At the r2SCAN+rVV10 level, amorphous 76.5SiO₂–12.3Na₂O–11.1Li₂O (mol%) (remark: a learned potential made the glass) shows a Cahill-Pohl minimum thermal conductivity at 300 K of 1.0 W/(m K), a Cahill-Pohl minimum thermal conductivity at high temperature of 1.1 W/(m K), a longitudinal speed of sound of 5.33 km/s and a transverse speed of sound of 3.16 km/s.
According to DFT-PBEsol, trigonal Ac1 Li3 Sb2 (P3̄m1) has an elastic constant C33 of 88.35 GPa, an elastic constant C44 of 30.92 GPa, a Poisson's ratio (Hill average) of 0.212, a longitudinal speed of sound in a polycrystal of 3.789 km/s, a transverse speed of sound in a polycrystal of 2.291 km/s and an elastic Debye temperature of 262.5 K.
According to DFT-PBEsol, the (110) facet of tetragonal Al3 Mn2 Ni1 (P4/mmm) (t_film = 3.9 Å) (remark: doubtful) has a density of states within about 0.2 eV of the Fermi level of 0.959 states/eV per atom and a spin polarisation near the Fermi level of -33.91 %.
According to DFT-PBEsol, cubic Ag1 Br6 Fr2 Lu1 (Fm3̄m) has a bulk modulus of 27 GPa.
According to r2SCAN with HSE06 band edges, a Sc gate electrode on a-HfO₂ (remark: a learned potential made the glass; doubtful) has a hole barrier of 4.49 eV.
According to r2SCAN+rVV10, bcc Li(111) grown on rhombohedral YOF(0001) (remark: this method failed a lab check: work of separation) has a work of separation of 0.47 J/m².
At the DFT-r2SCAN level, Ni2W(CN)8 (I4/mcm) shows a distance to the next valence band of 0.19 eV.
At the r2SCAN+rVV10 level, P41212 TeO2(100) on Fm-3m Ni(100) (remark: this method missed its lab check) shows an electronic permittivity of the film along the normal of 5.02.
At the DFT-r2SCAN level, zinc-blende beryllium sulphide (F4̄3m) shows a lattice thermal conductivity along a at 300 K by the Boltzmann equation in r2SCAN of 149.82 W/(m K), a lattice thermal conductivity along b at 300 K by the Boltzmann equation in r2SCAN of 149.82 W/(m K), a lattice thermal conductivity along c at 300 K by the Boltzmann equation in r2SCAN of 149.82 W/(m K), a free path beyond which half of the heat is carried at 300 K by the Boltzmann equation in r2SCAN of 153.2 nm, a mean lattice thermal conductivity with one isotope of each element at 300 K by the Boltzmann equation in r2SCAN of 162.43 W/(m K) and a share of the heat-carrying phonons' scattering that is by four-phonon collisions at 300 K by the Boltzmann equation in r2SCAN of 5.0 %.
According to HLE17, cubic Na3 P1 Te4 (I4̄3m) has an electron effective mass of 0.48 m_e.
At the PBEsol+DMFT level, Rh3Co (Pm-3m) (-0.75% uniaxial strain along [110]) shows a largest lasting moment of a d shell in the paramagnet of 0.786 μB, a largest instantaneous moment of a d shell of 1.681 μB and a mass enhancement of the quasiparticles of 1.582.
At the DFT-HSE06 level, Sr2C3 (Fdd2) shows a computed least direct gap of 2.26 eV and a computed band gap with spin-orbit coupling of 1.70 eV.
At the DFT-PBEsol level, InVO4 (I41/a) shows a lowest optical phonon at the zone centre (negative if imaginary) of 126.9 cm⁻¹, a mean electronic relative permittivity of 5.978, a long-wavelength refractive index (mean over directions) of 2.445 and a birefringence (extraordinary less ordinary index) of -0.152.
At the DFT (LDA) level, rhombohedral Au2 Ga1 Hf2 In1 (R3m) (superlattice, 1/1 stacking) shows a volume of 20 Å³/atom.
At the DFT-r2SCAN level, the (01-12) surface of CoNiSb2 (P-3m1) shows a surface energy of 1.1 J/m2.
At the r2SCAN+rVV10 with HSE06 band edges level, a Sb vacancy (VSb) in tetragonal ordered AlSb₀.₅As₀.₅ (P4̄m2) (remark: further charges may be stable) shows a zero phonon line (electron capture at charge +1) of 0.83 eV, a relaxation energy (electron capture at charge +1) of 0.43 eV, a mean phonon energy (electron capture at charge +1) of 18 meV, a lower bound on the Huang Rhys factor (electron capture at charge +1) of 24.1, a classical barrier to nonradiative capture (electron capture at charge +1) of 0.10 eV and an emission peak if radiative (electron capture at charge +1) of 0.41 eV.
According to DFT-r2SCAN, orthorhombic Ca1 Cu6 In6 (Immm) has a nearest neighbours (Cu–Cu) of 2.67 Å, a nearest neighbours (Cu–In) of 2.73 Å and a nearest neighbours (Ca–In) of 3.09 Å.
According to DFT-r2SCAN, orthorhombic Co1 Ta1 V1 (Amm2) has a resistivity times mean free path along worst axis of 29.5 ×10⁻¹⁶ Ω m².
At the r2SCAN+rVV10 level, tetragonal Br6 Ru1 Tl2 (P4/mnc) shows an energy above hull of 0.0 meV/atom, a cohesive energy of 2.93 eV/atom, a density of 6.27 g/cm³ and a formation energy with spin-orbit coupling of -0.639 eV/atom.
According to r2SCAN+rVV10 shifted to the HSE06 gap, rhombohedral Be2 Cl8 K1 Pu1 (R3̄) has a refractive index at long wavelengths of 1.68, an electronic permittivity of 2.83, a refractive index at 589 nm of 1.70, a birefringence at long wavelengths of 0.015, a birefringence at 589 nm of 0.016 and a Abbe number of 54.
At the DFT-r2SCAN level, cubic Hf1 Mn1 Ni1 Rh1 (F4̄3m) (remark: doubtful: the cell is unstable against strain in DFT) shows an elastic constant C11 of 161.7 GPa, an elastic constant C12 of 169.2 GPa and an elastic constant C44 of 77.03 GPa.
According to r2SCAN shifted to the HSE06 gap, Ba2SrTeO6 (R-3) has a refractive index at 589 nm (across c) of 1.90 and a refractive index at 589 nm (along c) of 1.89.
At the DFT-HSE06 level, the point defect C<sub>Zn</sub> in amorphous InGaZnO<sub>4</sub> (remark: this method failed its lab check; a learned potential made the glass; often metastable) shows a standard deviation over sites of the transition level above valence band (+2/0) of 0.18 eV.
At the DFT-r2SCAN level, tetragonal Ga1 Ni2 Ti2 (P4₂/mnm) shows a mean Bader basin volume (Ti) of 10.0 Å³, a mean Bader basin volume (Ni) of 15.5 Å³ and a mean Bader basin volume (Ga) of 17.3 Å³.
At the DFT-r2SCAN level, monoclinic B1 Mn1 W1 (C2/m) shows a states at Fermi level with spin-orbit coupling of 0.31 per eV per atom and a cohesive energy with spin-orbit coupling of 5.90 eV/atom.
According to DFT-r2SCAN, a Nb dopant on an In site (NbIn) in B2 PdIn (1 of 16 replaced) has a substitution energy of 1.4 eV.
At the DFT (LDA) level, SrAg2Te2 (I4/mmm) shows a lowest optical phonon at the zone centre (negative if imaginary) of 69.30 cm⁻¹.
According to DFT-r2SCAN, rhombohedral C2 Ca3 Ni6 Pt1 (R3̄m) has a states at the Fermi level of 0.28 per eV per atom.
At the Boltzmann equation in r2SCAN level, tetragonal Au2 Si1 Te4 Zn1 (I4̄) (temperature: 300) shows a mean width of the phonons, as a share of their frequency, at 300 K by the Boltzmann equation in r2SCAN of 11.17 %.
According to r2SCAN+rVV10, tetragonal Br1 Hg1 In1 (P4/nmm) has a field gradient Vzz (In) of -4.50 ×10²¹ V/m², a field gradient's asymmetry (In) of 0.00, a quadrupole coupling size (In) of 84.0 MHz, a highest NQR line (In) of 14.0 MHz, a field gradient Vzz (Br) of -2.16 ×10²¹ V/m² and a field gradient's asymmetry (Br) of 0.00.
At the DFT-r2SCAN level, wolframite-type gallium tantalate (P2/c) (evaluated at temperature T = 600 K) shows a frequency below which heat is carried (50%) of 76 cm-1 and a frequency below which heat is carried (90%) of 319 cm-1.
At the DFT-r2SCAN level, the (001) surface of stannite CuZn2GaSe4 (I-42m) (ending in half a plane of Zn over 2 Se) shows a tensile surface stress averaged over directions of -0.1 N/m.